Computed values

Calculations on AuSI (P-1) with optB88-vdW yield a theoretical band gap of 0.2 eV.